## Hf3GeO8 (I-42m)
HSE06 results
electron Fermi-surface complexity factor calculated with the HSE06 hybrid functional: 4.1
effective mass m* of electrons along the axis of smallest mass from the HSE06 hybrid functional: 1.26 mₑ
HSE06 conduction-band effective mass in the heavy-mass direction: 1.81 mₑ
minimum vertical separation between the two lowest conduction bands near the CBM (HSE06): 0.01 eV
assured electron complexity factor (HSE06): 2
assured DOS mass m_d* for electrons from HSE06: 2.10 mₑ

## CoPSe (Pbca)
HSE06 results
electron Fermi-surface complexity factor calculated with the HSE06 hybrid functional: 1.4
effective mass m* of electrons along the axis of smallest mass from the HSE06 hybrid functional: 0.61 mₑ
HSE06 conduction-band effective mass in the heavy-mass direction: 2.04 mₑ
minimum vertical separation between the two lowest conduction bands near the CBM (HSE06): 0.16 eV
assured electron complexity factor (HSE06): 1.4
assured DOS mass m_d* for electrons from HSE06: 1.34 mₑ